* RhIn (space group P4/mmm): r²SCAN+rVV10 volume of the conventional unit cell (2 atoms) 32.50 Å³
* CsRb$_{2}$P (space group Fm-3m): HSE12s cell volume V 596.9 Å³, number of atoms in the cell 16
* BaSnAs (space group P2$_{1}$/m): DFT (r2SCAN) unit cell volume 196.9 Å³, number of formula units Z 2
* GaB$_{3}$N$_{3}$As (space group Cm): PET-MAD-S 1.6+D3(BJ) (machine-learned potential) volume of the conventional unit cell (16 atoms) 194.5 Å³
* RbCN (space group Pmmn): AM05 conventional cell volume 162.5 Å³, number of atoms in the cell 6
* Mg$_{2}$SiTe$_{2}$Se$_{2}$ (space group Fmm2): vdW-DF cell volume V (28 atoms) 910.6 Å³
* Li7Mg6Pd6AgSn7 (space group R3): r²SCAN+rVV10 volume of the conventional unit cell (hexagonal axes, 81 atoms) 1393 Å³, volume per atom 17.20 Å³
* Ca$_{2}$PdAuP$_{2}$ (space group P-6m2): DFT (r2SCAN) cell volume V (6 atoms) 122.2 Å³, volume per atom 20.37 Å³
* Er$_{2}$Au$_{2}$Sn (space group P4$_{2}$/mnm): DFT (r2SCAN) conventional cell volume (Z = 4) 450.6 Å³
* 2H-WSe2 (space group P63/mmc): MACE-MPA-0+D3(BJ) (machine-learned potential) unit cell volume (Z = 2) 123.6 Å³, volume per atom 20.60 Å³
* Al$_{5}$NP$_{3}$As (space group Imm2): r²SCAN+D3(BJ) volume of the conventional unit cell (20 atoms) 363.1 Å³
* CaCr$_{2}$B$_{6}$ (space group Immm): DFT (r2SCAN) unit cell volume 166.9 Å³, number of atoms in the cell 18
* orthorhombic arsenic anhydride: DFT (r2SCAN) unit-cell volume (28 atoms) 342.7 Å³
* Li2TaNbO6 (space group R3): CHGNet 0.3.0 (machine-learned potential) unit cell volume (hexagonal axes) 348.9 Å³, number of formula units Z 3
* SrNi$_{2}$Si$_{2}$ (space group I4/mmm): DFT (PBEsol) unit cell volume (10 atoms) 161.4 Å³
* La$_{2}$Cu (space group Pnma): DFT (r2SCAN) unit cell volume (12 atoms) 358.1 Å³, volume per atom 29.84 Å³
* MgScZr (space group I4mm): LDA+SOC unit cell volume (Z = 2) 130.5 Å³
* half-Heusler LiCdP (space group F-43m): r²SCAN+rVV10 conventional cell volume 223.4 Å³, number of formula units Z 4
* GeSi$_{3}$ (space group P2/m): DFT (PBE) cell volume 170.2 Å³, number of formula units Z 2
* RhAsSe (space group P2$_{1}$3): DFT (r2SCAN) cell volume 212.8 Å³, number of formula units Z 4
* TlCuF3 (space group I4/mcm): DFT (r2SCAN) unit cell volume (Z = 4) 284.5 Å³
* Pb4GeSe2Te3 (space group I4mm): r²SCAN+rVV10 conventional cell volume 620.3 Å³, number of formula units Z 2
* In$_{3}$W$_{4}$Se$_{11}$ (space group P-3): vdW-DF3-opt2 unit cell volume 854.3 Å³, number of formula units Z 2
* AlB$_{2}$ (aluminium diboride) (space group P6/mmm): hybrid DFT (HSE06) volume of the unit cell (Z = 1) 25.35 Å³